DFT results

r2SCAN meta-GGA run on Sn2Ge (tin germanide) (Pnma, #62) finished: unit cell volume (12 atoms) = 370.9 Å³
r2SCAN meta-GGA run on P3SiZr2 (P-4m2, #115) finished: unit cell volume (Z = 1) = 101.3 Å³
r2SCAN+rVV10 run on STe7Zn8 (F-43m, #216) finished: unit cell volume = 1725 Å³, number of formula units Z = 4
r2SCAN meta-GGA run on Y3Mg3Rh2Cu (P-62m) finished: unit cell volume (Z = 1) = 186.5 Å³
RPBE run on Fe-Ga compound FeGa2 (P4/mmm, #123) finished: unit cell volume = 46.73 Å³, number of atoms in the cell = 3
r2SCAN meta-GGA run on Lu-Pt compound Lu3Pt4 (R-3, #148) finished: unit cell volume (hexagonal axes) = 814.0 Å³, number of formula units Z = 6
r2SCAN+rVV10 run on Pb4GeTeS4 (R3m) finished: unit cell volume (hexagonal axes, Z = 3) = 794.4 Å³, volume per atom = 26.48 Å³
DFT (PBEsol) run on BaCeAuTe3 (Cmcm) finished: unit cell volume = 759.7 Å³, number of atoms in the cell = 24